Computed values

According to r2SCAN+rVV10, Mg2Ga2Se4S (P-3m1) (at 300 K) has a cubic forces at classical thermal displacements percent of harmonic of 19, a four phonon percent of heat carrying phonons scattering of 9 and a tunnelling percent of conductivity of 3.
At the DFT-r2SCAN level, AlW3V4 (Pmmm) shows a states at the Fermi level per eV per atom of its element (V 3d) of 0.74, a states at the Fermi level per eV per atom of its element (W 5d) of 0.36 and a states at the Fermi level per eV per atom of its element (Al 3p) of 0.23.
According to DFT-r2SCAN, LiB (P6_3/mmc) has a formation energy of -0.21 eV/atom.
According to HISS+SOC, Mg3CaAs2N6 (P1) has a calculated smallest direct gap of 4.880 eV.
According to DFT-r2SCAN, BaB2S6 (Cmce) has a mean Bader basin volume (Ba) of 27.3 Å³, a mean Bader basin volume (B) of 3.5 Å³ and a mean Bader basin volume (S) of 26.5 Å³.
According to DFT-r2SCAN, ScHf2NiCu2Al3 (Amm2) has a field gradient Vzz (Sc) of -2.75 ×10²¹ V/m², a field gradient's asymmetry (Sc) of 0.33, a quadrupole coupling size (Sc) of 14.6 MHz, a highest NQR line (Sc) of 3.10 MHz, a field gradient Vzz (Hf) of -15.4 ×10²¹ V/m² and a field gradient's asymmetry (Hf) of 0.37.
At the DFT-r2SCAN level, an ordered CuIn0.5Ga0.5Te2(100) slab (I-4) shows a surface energy of 0.57 J/m2.
According to MACE-MPA-0 (machine-learned potential), SnPb2MgSe3S (Pm) has a shear modulus (Hill average) of 13.96 GPa, a Young's modulus (Hill average) of 37.13 GPa, a highest zone-centre vibration of the computed cell of 203.2 cm⁻¹, an energy of mixing from MgPb2SnS4 and MgPb2SnSe4 in the P2/m structure of 1.528 meV/atom, a Poisson's ratio (Hill average) of 0.330 and a longitudinal speed of sound in a polycrystal of 2.938 km/s.